First-principles data

compound & symmetry & theory & result \\
\hline
NaRhI$_{4}$ & P2/c & r2SCAN+rVV10 & cell volume 397.7 Å³; number of formula units Z 2 \\
ZrTiPd & P4/mmm & optB86b-vdW & cell volume (6 atoms) 106.8 Å³; volume per atom 17.81 Å³ \\
wurtzite mercury selenide & P6$_{3}$mc & DFT (PBEsol) & cell volume (Z = 2) 116.2 Å³ \\
YCuSi & P$\bar{6}$2m & PET-OMat-S (machine-learned potential) & cell volume 162.5 Å³; number of atoms in the cell 9 \\
Pt$_{2}$AlO$_{6}$ & Pnnm & r2SCAN meta-GGA & cell volume 187.0 Å³; number of formula units Z 2 \\
WSiC$_{2}$ & Cm & DFT (PBEsol) & cell volume 460.6 Å³; number of atoms in the cell 40 \\
silver chloride (AgCl) & P6$_{3}$mc & SCAN & cell volume (4 atoms) 105.5 Å³ \\
Bi2Ta3S6 & P63/mcm & r2SCAN meta-GGA & cell volume (Z = 2) 499.0 Å³ \\
BaRa$_{2}$Ga$_{3}$Si$_{3}$H$_{3}$ & R3 & PET-MAD-S 1.6 (machine-learned potential) & cell volume (hexagonal axes, Z = 3) 798.4 Å³; volume per atom 22.18 Å³ \\
hexagonal niobium disilicide & - & OFR2 & cell volume 130.5 Å³; number of atoms in the cell 9 \\
CsTaAs2O8 & C2/m & HSE06 hybrid DFT & cell volume 446.8 Å³; number of formula units Z 2 \\
Gd$_{3}$Ni$_{3}$AlGa$_{2}$ & Amm2 & SevenNet-0 (machine-learned potential) & cell volume 331.3 Å³; number of atoms in the cell 18 \\
TiNb$_{3}$(PO$_{4}$)$_{6}$ & P1 & r2SCAN+U & cell volume 484.8 Å³; number of formula units Z 1 \\
tripotassium hydrogen diselenate (K$_{3}$HSe$_{2}$O$_{8}$) & C2/m & vdW-DF-cx & cell volume (28 atoms) 429.9 Å³; volume per atom 15.35 Å³ \\
cubic Laves phase CaRh$_{2}$ & - & PET-OMat-S (machine-learned potential) & cell volume 432.1 Å³; number of formula units Z 8 \\
Si$_{3}$I$_{4}$Cl$_{4}$ & C2 & rev-vdW-DF2 & cell volume 792.4 Å³; number of atoms in the cell 22 \\